compound & symmetry & functional & remark & result \\
\hline
WMo3O12 & Amm2 & r2SCAN+rVV10 & - & unit cell volume 391.0 Å³; number of formula units Z 2 \\
NaBiS$_2$ (sodium bismuth sulfide) & I4$_1$/amd & PBEsol & - & unit cell volume (16 atoms) 367.5 Å³ \\
AlIn$_2$Sc$_2$N$_5$ & R3m & MACE-MPA-0 (machine-learned potential) & - & unit cell volume (hexagonal axes) 345.8 Å³; number of atoms in the cell 30; volume per atom 11.53 Å³ \\
Ga$_3$Zn$_4$AgBa$_2$ & P-4m2 & r2SCAN & - & unit cell volume (Z = 1) 222.0 Å³ \\
A15 PtNb$_3$ & - & r2SCAN-L & - & unit cell volume 139.4 Å³; number of formula units Z 2 \\
B2 GaRh & Pm-3m & HSEsol & - & unit cell volume (Z = 1) 26.30 Å³; volume per atom 13.15 Å³ \\
BaCdSe$_2$O$_8$ & P321 & r2SCAN & - & unit cell volume (12 atoms) 193.0 Å³ \\
NiSbTe$_4$ & P2/m & PBE & - & unit cell volume (6 atoms) 168.7 Å³ \\
Mn2ZrWO8 & Cmmm & r2SCAN+rVV10 & not the ground state & unit cell volume 272.6 Å³; number of formula units Z 2 \\
Sn$_4$Pd$_6$La & P-6m2 & r2SCAN & - & unit cell volume (11 atoms) 214.8 Å³ \\
Bi$_2$ZnTiO$_6$ (bismuth zinc titanate) & I4mm & r2SCAN+D4 & - & unit cell volume 263.2 Å³; number of formula units Z 2 \\
Mn$_2$Pb$_2$S$_3$Te & Pm & LDA & - & unit cell volume 193.0 Å³; number of atoms in the cell 8; volume per atom 24.13 Å³ \\
RhCuH4 & P4/mmm & r2SCAN & - & unit cell volume 39.54 Å³; number of formula units Z 1 \\
NiAs-type titanium monoselenide & - & r2SCAN & - & unit cell volume 72.20 Å³; number of atoms in the cell 4 \\
RhOF & Pnma & r2SCAN & - & unit cell volume 145.4 Å³; number of atoms in the cell 12 \\
GaZn$_3$Mn$_4$Ge$_4$ & Amm2 & PBEsol & - & unit cell volume (Z = 2) 341.7 Å³ \\
InSe & Pnnm & r2SCAN+rVV10 & - & unit cell volume (8 atoms) 210.5 Å³ \\
NbTaHfC$_3$ & P3m1 & PBE & - & unit cell volume 69.82 Å³; number of formula units Z 1 \\
AlGaMgS$_3$Se & Cm & PBEsol & - & unit cell volume (28 atoms) 627.1 Å³ \\
GaInAsSb & R3m & r2SCAN & - & unit cell volume (hexagonal axes) 347.2 Å³; number of atoms in the cell 12 \\
RuSrBa$_2$S$_6$ & R-3 & PBEsol & not the ground state & unit cell volume (hexagonal axes, 30 atoms) 747.3 Å³ \\
MgZn7O8 & Pm & MACE-MPA-0 (machine-learned potential) & - & unit cell volume (16 atoms) 198.3 Å³ \\
Re2SiP2 & P-4c2 & r2SCAN & - & unit cell volume 281.4 Å³; number of formula units Z 4 \\
Mn$_3$W$_5$ & I4/mmm & MACE-MPA-0 (machine-learned potential) & - & unit cell volume 227.9 Å³; number of formula units Z 2 \\